Computed values

According to r2SCAN+D3(BJ)-ATM, tetragonal AlInZnS4 (I-4) (+1.5% biaxial strain in the (100) plane) has a calculated min. direct gap of 2.608 eV.
According to DFT-r2SCAN, orthorhombic AlNi2Y6 (Immm) has a rigidity modulus of 26.0 GPa, an E of 68.1 GPa, a Poisson's coefficient ν of 0.31, a calculated density of 4.98 g/cm³, a bulk modulus (K) of 59.8 GPa and an A^U of 0.20.
At the r2SCAN with spin–orbit coupling level, Cs3RbK2As2 (P3m1) shows a valence-band spin splitting Δ_v of 0.00 meV and a magnitude of the conduction-band spin splitting of 0.00 meV.
At the DFT-r2SCAN level, Rb3(B12H12)Cl (R-3m) shows an ab-plane effective electron mass of 0.44 mₑ and an electron mass parallel to the c-axis of 0.50 mₑ.
At the r2SCAN+rVV10 level, a self-trapped electron in Rb3Ac2BiS6 (C2/m) (remark: no self-trapped carrier was found) shows a trapping energy of 0.00 eV.
According to r2SCAN+U, orthorhombic Mn4Mg3O7 (Immm) has an E above hull of 27 meV atom⁻¹ and a calculated density of 4.66 g/cm³.
Experimentally, GaP0.5As0.5 (alloy, F-43m) has a smallest direct gap of 2.04 eV (polycrystal, 1e+17 carriers per cm³, 300 K, electroreflectance). At the DFT-HSE06 level, Ga2AsP (Pmc21) shows a calculated min. direct gap of 1.714 eV, a Voigt–Reuss–Hill shear modulus of 51.30 GPa, a Young's modulus (Voigt–Reuss–Hill average) of 126.7 GPa, a Poisson's ratio from the Hill-averaged bulk and shear moduli of 0.234, an empirical Vickers hardness estimate of 7.747 GPa and a polycrystalline P-wave velocity of 5.603 km/s.
At the HSE06 with spin–orbit coupling level, CaP3 (P-1) shows an intrinsic S(300 K) along the σ_max axis of 158 uV/K, an intrinsic S(600 K) along the σ_max axis of 123 uV/K, an intrinsic S(900 K) along the σ_max axis of 106 uV/K, an undoped Seebeck coefficient along the second-best conducting direction at 300 K of -374 uV/K, an undoped Seebeck coefficient along the second-best conducting direction at 600 K of -231 uV/K and an undoped Seebeck coefficient along the second-best conducting direction at 900 K of -180 uV/K.